{"compound": "tetragonal ScRhPt2", "space_group": "P4/mmm", "system": "+2% [100] uniaxial strain, lateral dimensions fixed", "method": "r2SCAN", "remark": "without LO-TO splitting", "top zone-centre optical mode [cm-1]": 230}
{"compound": "ScInO3", "space_group": "R3", "system": "H substituting for O (site 2 of 2), 1 in 24", "method": "PBEsol", "cell spin magnetic moment [μ_B]": 1, "largest local magnetic moment (spin contribution) [μ_B]": 0.154}
{"compound": "monoclinic Ba3Al2P4", "space_group": "C2/c", "lab value": "Ba3Al2P4 (orthorhombic): density = 4.042 g/cm³ (200 K, calculated from X-ray cell)", "method": "r2SCAN+rVV10", "crystal density [g cm⁻³]": 3.94, "energy above the lowest-energy combination of other phases [meV atom⁻¹]": 12, "cohesive energy Ec [eV/atom]": 4.33}
{"compound": "MnPaReO6", "space_group": "P-31c", "method": "r2SCAN", "Curie point [K]": 249, "MFA critical temperature Tc [K]": 339, "θCW [K]": -195, "bandwidth of the spin-wave dispersion [meV]": 115}
{"compound": "I4/mmm WSi2(001) on P6/mmm NbAu2(10-10)", "method": "r2SCAN+rVV10", "work of separation W_sep [J/m2]": 4.59, "minimum atom–atom distance between film and substrate [Å]": 2.37, "ΔΦ (WSi2 relative to NbAu2) [eV]": 0.47}
{"compound": "tetragonal ScHfZnGa", "space_group": "P4mm", "method": "r2SCAN", "electron occupation of the 4s subshell per gallium atom": 1.2, "occupied Ga 4s band centre relative to EF [eV]": -7.04, "electron occupation of the 4p subshell per gallium atom": 2.5, "occupied Ga 4p band centre relative to EF [eV]": -2.98}
{"compound": "monoclinic C16H16I2O14Zn2", "space_group": "C2", "system": "electron carriers", "method": "HSE06 + spin-orbit coupling", "remark": "The electrons are so heavy that they may hop rather than move in bands, which the calculation assumes", "thermopower at 900 K for a doping level of 1e+18 cm⁻³ [μV/K]": -740, "thermopower at 900 K for a doping level of 1e+19 cm⁻³ [μV/K]": -542, "thermopower at 900 K for a doping level of 1e+20 cm⁻³ [μV/K]": -342, "thermopower at 900 K for a doping level of 1e+21 cm⁻³ [μV/K]": -137}
{"compound": "rhombohedral Cd2PaVO6", "space_group": "R3", "method": "r2SCAN", "θCW [K]": 7.6}
{"compound": "orthorhombic Ca4MgSi2N6", "space_group": "Fddd", "system": "Si-on-Mg antisite (Si_Mg)", "method": "r2SCAN with HSE06 band edges", "remark": "further charges may be stable", "zero-phonon line for hole capture in charge state 0 [eV]": 2.33, "relaxation energy for hole capture in charge state 0 [eV]": 1.48, "average phonon energy for hole capture in charge state 0 [meV]": 44, "lower-bound estimate of the Huang–Rhys parameter S for hole trapping in charge state 0": 33.5, "classical hole capture barrier (q = 0) [eV]": 0.12, "PL band maximum ħω_max for radiative capture of a VBM hole in charge state 0 [eV]": 0.85}
{"compound": "orthorhombic SrAgAsO4", "space_group": "Cmcm", "system": "vacant Sr site (Va_Sr), Δμ from equilibrium with the host's decomposition products", "method": "r2SCAN with HSE06 band edges", "remark": "further charges may be stable", "formation energy E_f of the defect with charge 0 for a Fermi level at the top of the valence band [eV]": 2.39, "formation energy E_f of the defect with charge -1 for a Fermi level at the top of the valence band [eV]": 3.17, "formation energy E_f of the defect with charge -2 for a Fermi level at the top of the valence band [eV]": 4.20}
{"compound": "NbRh3", "space_group": "Pm-3m", "system": "-1.5% biaxial strain in the (110) plane", "method": "PET-OMat-S (machine-learned potential)", "lowest Γ-point phonon frequency excluding acoustic modes (imaginary reported as negative) [cm-1]": 142.8}
{"compound": "CoMo3", "space_group": "Immm", "system": "+0.5% uniaxial strain along [001]", "method": "r2SCAN", "density of states N(E) averaged over approximately EF ± 0.2 eV [states/eV per atom]": 0.743, "Fermi velocity averaged over the Fermi surface [10⁵ m/s]": 4.571, "degree of spin polarisation around EF [%]": 6.56, "largest local magnetic moment (spin contribution) [μ_B]": 1.861}
{"compound": "orthorhombic Na3B6O10Br", "space_group": "Pnma", "method": "HSE06", "calculated smallest direct gap [eV]": 6.15, "calculated band gap with SOC [eV]": 6.08}
{"compound": "rhombohedral Ti4GeB4N", "space_group": "R3m", "method": "r2SCAN", "volume [Å³ per atom]": 10}
{"compound": "hexagonal Ca3Ga4Ge2", "space_group": "P-62m", "method": "r2SCAN", "average Ca Bader charge [e]": 1.35, "average Ga Bader charge [e]": -0.34, "average Ge Bader charge [e]": -1.34}
{"compound": "orthorhombic SnSi4C", "space_group": "Imm2", "system": "pressurized to 8 GPa", "method": "PBEsol", "lowest Γ-point phonon frequency excluding acoustic modes (imaginary reported as negative) [cm-1]": 71.03}
{"compound": "hexagonal KHg(NO3)Cl2", "space_group": "P63/mmc", "method": "r2SCAN+rVV10", "crystal density [g cm⁻³]": 4.07, "energy above the lowest-energy combination of other phases [meV atom⁻¹]": 18, "cohesive energy Ec [eV/atom]": 3.20}
{"compound": "trigonal Hg2B", "space_group": "P-3m1", "method": "LDA", "volume [Å³ per atom]": 17}
{"compound": "tetragonal B2AsP", "space_group": "P-4m2", "system": "H at an interstitial site (H_i), optimal growth conditions for forming the defect", "method": "r2SCAN with HSE06 band edges", "formation energy E_f of the defect with charge +1 for a Fermi level at the top of the valence band [eV]": 2.33, "formation energy E_f of the defect with charge 0 for a Fermi level at the top of the valence band [eV]": 3.00, "formation energy E_f of the defect with charge -1 for a Fermi level at the top of the valence band [eV]": 4.59}
{"compound": "monoclinic Hf2ON2", "space_group": "C2/m", "method": "r2SCAN", "volume [Å³ per atom]": 13}
{"compound": "tetragonal Fr4TlBr5", "space_group": "I4", "method": "r2SCAN+rVV10", "electron occupation of the 6s subshell per thallium atom": 2.0, "Tl 6s-band center vs. VBM (occupied states) [eV]": -3.33, "electron occupation of the 6p subshell per thallium atom": 0.8, "electron occupation of the 4p subshell per bromine atom": 5.7, "Br 4p-band center vs. VBM (occupied states) [eV]": -0.95}
{"compound": "orthorhombic SnGeSi2O8", "space_group": "Immm", "method": "PET-OMAD-S (machine-learned potential)", "polycrystalline shear modulus in the Voigt-Reuss-Hill approximation [GPa]": 139.0, "Young's modulus E in the Hill approximation [GPa]": 350.7, "Poisson's ratio from the Hill-averaged bulk and shear moduli": 0.261, "longitudinal wave speed cL in a polycrystal [km/s]": 8.771, "transverse wave speed cT in a polycrystalline solid [km/s]": 4.987, "Debye temperature ΘD from the average sound velocity [K]": 785.0}
{"compound": "triclinic Ca4P6O19", "space_group": "P-1", "system": "C on the O site (C_O), 2i Wyckoff site with reduced coordinates (0.39, 0.73, 0.72)", "method": "DD-RSH-CAM", "(+2/+1) charge transition level above the VBM [eV]": 4.08, "(+2/+1) charge transition level below the CBM [eV]": 6.05, "(+1/0) charge transition level above the VBM [eV]": 4.50, "(+1/0) charge transition level below the CBM [eV]": 5.63, "(0/-1) charge transition level above the VBM [eV]": 4.92, "(0/-1) charge transition level below the CBM [eV]": 5.21}
{"compound": "P42/mnm RuIn3(101) on P21/m ZrS3(001)", "method": "r2SCAN+rVV10", "work of separation W_sep [J/m2]": 0.81, "minimum atom–atom distance between film and substrate [Å]": 2.44, "interface dipole (ID) [eV]": -0.61}